Computed values

Crystal & Space group & Case & Functional & Binding energy for single-Mg insertion [eV] & Insertion voltage for a single Mg atom [V] & Volume occupied by a single inserted Mg atom [Å³] & Δμ$_{tot}$ of the cell upon incorporation of a single Mg atom [μ_B] \\
\hline
Zr$_3$Sc$_2$N$_4$ & P-3m1, trigonal & interstitial Mg atom & r2SCAN & -4.46 & -2.23 & 19.1 & -3.7 \\